Computed values

Formula, Space group, Functional, Remark, Result
AgCrIO6, P-31c, r2SCAN, -, cell volume V (Z = 2) 221.4 Å³; volume per atom 12.30 Å³
Nb3WC2, Cm, PBEsol, -, cell volume V 160.5 Å³; number of atoms in the cell 12
CuCNSe, P63mc, PBEsol, -, cell volume V (Z = 2) 153.8 Å³; volume per atom 19.22 Å³
Sr3Ca2Fe3O12, P1, r2SCAN+U, -, cell volume V (Z = 1) 243.2 Å³; volume per atom 12.16 Å³
LiHgAs, Fddd, r2SCAN, -, cell volume V 1140 Å³; number of formula units Z 16; volume per atom 23.74 Å³
ReSTe, F-43m, PBEsol, -, cell volume V (Z = 16) 1008 Å³; volume per atom 21.00 Å³
Co2Ru2GeSi, P4mm, r2SCAN, doubtful, cell volume V 82.74 Å³; number of atoms in the cell 6
InB5P6, P-62m, PBE+D3(BJ), -, cell volume V 202.6 Å³; number of formula units Z 1
Nb3Se5Cl7, P21/m, RPBE, it relaxed far from the starting structure, cell volume V 1163 Å³; number of formula units Z 2
KOsF6, R-3, r2SCAN+rVV10, -, "cell volume V (hexagonal axes, Z = 3) 334.6 Å³"
BaHfN2, P4/nmm, r2SCAN+rVV10, -, cell volume V (Z = 2) 142.0 Å³
Hg3Tl3S, P21/m, r2SCAN, -, cell volume V (Z = 2) 406.6 Å³; volume per atom 29.04 Å³